Simulation summary

Calculations on Al2NbPt [No. 123] (+1.5% [001] uniaxial strain, lateral dimensions fixed) with r2SCAN yield a mean nearest-neighbour (NN) spacing of 2.715 Å, a d_min(Nb–first shell) of 2.894 Å and a maximum distance from Nb to its first-shell neighbors of 2.920 Å. Calculations on RuTa5 [No. 12] ([010] axis strained uniaxially by -1.5%) with PBEsol yield a lowest ω_opt(Γ) (< 0 if imaginary) of 119.8 cm^-1.